Simulation summary

## L12 Mn3Ge, (100) slab, terminated by Ge over Mn
r2SCAN results
work function: 4.25 eV

## CuMnSrGe2 [I-4m2], (101) slab, terminated by a half layer of Sr over Cu
r2SCAN results
work function: 2.82 eV

## Co4Fe5 [I4/mmm], (301) slab
r2SCAN results
work function: 4.88 eV

## PtSr4BO3N [P4/nmm], (112) slab
r2SCAN+rVV10 results
work function: 2.11 eV

## Sn5Te6 [C2/m], (10-1) slab, terminated by Sn5Te6 over Sn5Te6
r2SCAN+rVV10 results
work function: 4.72 eV

## Hf3Si, (100)-oriented slab, approx. thickness 11 Å, Mn instead of the outermost Hf
r2SCAN results
work function: 3.93 eV

## Mn2Ge [P-62m], (11-21) surface, ending in MnGe over Mn
r2SCAN results
work function: 4.21 eV

## L12 Au3Cu, (110) slab, terminated by 2 Au over CuAu
r2SCAN results
work function: 5.02 eV

## GaIr2Sc [P4/mmm], (111) slab, terminated by GaIr2Sc over GaIr2Sc
r2SCAN results
work function: 4.60 eV

## Ga3Ta2Zr3C [Cmcm], (100) slab
r2SCAN results
work function: 4.41 eV

## Pt3Sc3Li2 [P6_3/mcm], (21-30) slab
r2SCAN results
work function: 3.57 eV

## rocksalt zinc monoselenide, (110) slab, terminated by a half layer of ZnSe over ZnSe
r2SCAN results
work function: 5.25 eV
experiment: ZnSe (F-43m): work function 4.84 eV

## Pb2Rh [I4/mcm], (211) slab
r2SCAN results
work function: 4.09 eV

## PtRu5 [P-62m], (10-11) slab, terminated by Ru over Ru and Pt
r2SCAN results
work function: 4.54 eV

## In6ScY5 [Immm], (001) slab, terminated by Y over YIn2
r2SCAN results
work function: 3.57 eV

## In2PtCa [Cmcm], (010) slab, terminated by Ca over 2 In
r2SCAN results
work function: 3.03 eV

## Al2Ga2Co3 [R-3m], (0001) slab, 19.2-Å-thick slab
PBEsol results
work function: 4.85 eV

## CaCoPdGe2 [I-4m2], (100) surface, 8.1 Å film
HSE06 results
remark: doubtful
work function: 3.96 eV

## CuYSi2 [Cmcm], (170) slab
r2SCAN results
work function: 4.20 eV

## MnZrSi2 [Immm], (110) slab
r2SCAN results
work function: 4.26 eV

## Zr2TiC3 [P-3m1], (10-11) surface, ending in Zr over C and Zr
r2SCAN results
work function: 2.86 eV

## alpha-molybdenum diboride [P6/mmm], (11-20) slab, 7.5-Å-thick slab
r2SCAN+rVV10 results
work function: 5.32 eV

## PtIrGe2 [P2_1/m], (001) slab, 6.2-Å-thick slab
PBEsol results
work function: 4.52 eV

## Ti3As [P4_2/n], (100) slab, terminated by Ti over As and Ti
r2SCAN results
work function: 3.60 eV

## Zn6AuPt2 [C2/m], (001) slab, 15.7-Å-thick slab
r2SCAN results
work function: 3.96 eV

## Ti3Si2 [P4/mbm], (100) slab
r2SCAN results
work function: 3.89 eV

## RhMgCa4 [C2/c], (010) slab, terminated by 2 Ca over Mg
r2SCAN results
work function: 2.91 eV

## MnCo4Al5 [P4/mmm], (101) surface, ending in CoAl over CoAl and MnAl
r2SCAN results
work function: 4.07 eV

## Pd4AgSn [C2/m], (100) surface, 4.2 Å film
HSE06 results
work function: 4.53 eV

## InSr3O [Pm-3m], (110) slab, terminated by 2 Sr over SrInO
r2SCAN+rVV10 results
work function: 2.74 eV

## PbPdYb [P-62m], (10-10) slab, 20.3-Å-thick slab
HSE06 results
work function: 3.32 eV

## L10 AuCu, (100) slab, terminated by a half layer of Cu over Au
r2SCAN results
work function: 4.67 eV